Computed values

Compound & Space group & Theory & Remark & Result \\
\hline
triclinic Ag$_{4}$Ta$_{2}$AsPO$_{12}$ & P1, #1 & DFT-r2SCAN & doubtful: two programs disagree under PBEsol & mean distance from As to its 4 nearest neighbours 1.683 Å \\
triclinic C$_{18}$H$_{22}$NiO$_{14}$ & P$\bar{1}$, #2 & r2SCAN+rVV10 & - & nearest neighbours (H–O) 0.98 Å; nearest neighbours (H–C) 1.08 Å; nearest neighbours (C–O) 1.23 Å; nearest neighbours (C–C) 1.39 Å; nearest neighbours (Ni–O) 2.03 Å \\